Calculated properties

TaAl₂ in Cmcm / r2SCAN / average volume per atom: 16.2 Å³ per atom
InGa₂Al₃P₆ in R3 / PET-MAD-S 1.6+D3(BJ) (machine-learned potential) / average volume per atom: 20.9 Å³ per atom